Computed values

At the GGA-PBEsol level, Sr$_2$CaMgO$_4$ [Cmmm] shows a hole mass (harmonic mean over directions) of 1.006 m_e, a shear modulus (Hill average) of 60.71 GPa, a Young's modulus (Hill average) of 151.3 GPa, a highest zone-centre vibration of the computed cell of 516.3 cm⁻¹, a Poisson's ratio (Hill average) of 0.246 and a longitudinal speed of sound in a polycrystal of 6.443 km/s.
At the r²SCAN level, Sn$_2$GeSiO$_8$ [Imm2] shows a hole mass (harmonic mean over directions) of 1.399 m_e.
According to GGA-PBEsol, PbZn2SeTe2 [P3m1] has a hole mass (harmonic mean over directions) of 0.356 m_e.
At the DFT-LDA level, VCoSi [F-43m] shows a hole mass (harmonic mean over directions) of 0.644 m_e.
At the MGGAC level, cyclohexasulfur (S) (+1.5% biaxial strain in the (0001) plane) (remark: doubtful) shows a hole mass (harmonic mean over directions) of 2.931 m_e.
According to GGA-PBEsol, InGaCdO$_4$ [R3m] (on the lattice of InGaZnO4) (remark: doubtful) has a hole mass (harmonic mean over directions) of 1.194 m_e.
At the BEEF-vdW level, LiYPdGe [F$\bar{4}$3m] shows a hole mass (harmonic mean over directions) of 0.223 m_e, a shear modulus (Hill average) of 33.82 GPa, a Young's modulus (Hill average) of 89.37 GPa, an elastic constant C11 of 109.5 GPa and an elastic constant C12 of 70.17 GPa.
According to vdW-DF2, Cd$_3$Zn$_5$S$_6$Te$_2$ [P3m1] has a hole mass (harmonic mean over directions) of 0.282 m_e.
According to rMS-RPBEl, LaGa$_3$Al$_4$O$_{12}$ [Cm] (remark: doubtful) has a hole mass (harmonic mean over directions) of 3.889 m_e.
At the r2SCAN+rVV10 level, MgCd$_3$Zn$_2$Se$_6$ [P3m1] shows a hole mass (harmonic mean over directions) of 0.381 m_e.
According to r2SCAN+D3(BJ), C$_4$H$_{12}$Br$_4$FeAs [F$\bar{4}$3m] (at 2 GPa) has a hole mass (harmonic mean over directions) of 0.879 m_e and a largest spin moment on one atom of 3.829 μB.
According to r2SCAN+D4, C$_8$H$_9$BrN$_2$O$_3$ [P$\bar{1}$] (remark: doubtful) has a hole mass (harmonic mean over directions) of 5.032 m_e.
At the GGA-PBEsol level, y-Y$_2$Si$_2$O$_7$ (+2.25% shear strain between [001] and [010]) shows a hole mass (harmonic mean over directions) of 4.268 m_e, an energy relative to the unstrained cell of 1.599 meV/atom and a shear stress of 1.782 GPa.
At the r²SCAN level, Cs$_2$CaCd$_2$S$_4$ [C2/m] shows a hole mass (harmonic mean over directions) of 0.940 m_e, a shear modulus (Hill average) of 16.18 GPa, a Young's modulus (Hill average) of 40.93 GPa, a Poisson's ratio (Hill average) of 0.265 and a longitudinal speed of sound in a polycrystal of 3.493 km/s.
At the WC level, perovskite KZnF$_3$ (+1.2% biaxial strain in the (110) plane) (remark: doubtful) shows a hole mass (harmonic mean over directions) of 1.130 m_e.
According to GGA-PBEsol, Li$_3$AcAs$_2$ [P$\bar{3}$m1] has a hole mass (harmonic mean over directions) of 0.348 m_e, a shear modulus (Hill average) of 38.77 GPa, a Young's modulus (Hill average) of 92.84 GPa, an elastic constant C11 of 108.6 GPa and an elastic constant C12 of 18.09 GPa.